Computed values

Crystal	Symmetry	System	Method	Remark	Result	experiment
orthorhombic CsUF7	#59	-	r²SCAN	-	volume 20.4 A^3/atom	-
Cs2NaYCl6	Fm-3m	-	r²SCAN+rVV10	-	total magnetic moment per atom 0.00 Bohr magnetons per atom	-
InAlN2	R3m	-	GGA-PBEsol	-	volume 12.9 A^3/atom	-
tetragonal KAlTe2	#140	-	r²SCAN	-	ρ_calc 4.08 g/cm3; E_hull (compound itself excluded from the hull) -68 meV atom⁻¹; cohesive energy 3.21 eV per atom	-
antifluorite Li2Se	-	-	revPBE	-	theoretical band gap 3.12 eV	-
anatase TiO2	I41/amd	+2% biaxial strain in the (001) plane, other dimensions held	GGA-PBEsol	-	hole effective mass (harmonic mean over directions) 1.405 m_e; energy difference ΔE with respect to the unstrained lattice 12.84 meV atom⁻¹; mean in-plane normal stress in the tension-positive convention 9.045 GPa	unstrained TiO2 (anatase, I41/amd): hole mass 0.8 m_e (298 K)
rhombohedral LaTh2O4N	#160	-	r²SCAN	-	ρ_calc 8.96 g/cm3; E_hull (compound itself excluded from the hull) 13 meV atom⁻¹; cohesive energy 7.49 eV per atom	-
ZnSiN2	P3m1	+2% biaxial strain in the (0001) plane, other dimensions held	GGA-PBEsol	-	⟨dNN⟩ 1.796 Å; minimum distance from Zn to its nearest neighbors 1.955 Å; largest Zn–ligand distance in the first coordination shell 2.111 Å	-
rhombohedral LiBaSrPt3	#160	-	rev-vdW-DF2	-	volume 20.5 A^3/atom	-
orthorhombic ZnBe2Br6	#25	-	rev-vdW-DF2	-	ρ_calc 4.07 g/cm3; E_hull (compound itself excluded from the hull) 18 meV atom⁻¹	-
rhombohedral LiPbBr3	#148	-	r²SCAN+rVV10	-	total magnetic moment per atom 0.00 Bohr magnetons per atom	-
monoclinic LiB3O5	#4	-	GGA-PBE	-	ρ_calc 2.95 g/cm3; E_hull (compound itself excluded from the hull) 174 meV atom⁻¹; cohesive energy 6.24 eV per atom	LiB3O5 (Pna21): density 2.474 g/cm³ (single crystal)
rhombohedral SrHfO2	#160	-	r²SCAN	doubtful	volume 18.6 A^3/atom	-
tetragonal FePd3Co3Al	#115	-	PET-OMat-S (machine-learned potential)	-	isotropic shear modulus μ (Hill approximation) 48.37 GPa; polycrystalline Young's modulus (Hill) 130.4 GPa; elastic stiffness coefficient c11 160.0 GPa; elastic stiffness coefficient c12 132.0 GPa; elastic stiffness coefficient c13 128.5 GPa; elastic stiffness coefficient c33 199.9 GPa	-
NaI	Fm-3m	-	HSE06@PBE	-	theoretical band gap 4.65 eV	band gap 5.86 eV
monoclinic Rb2CrP2	#12	-	r²SCAN+rVV10	-	ρ_calc 3.25 g/cm3; E_hull (compound itself excluded from the hull) 25 meV atom⁻¹; cohesive energy 2.97 eV per atom	-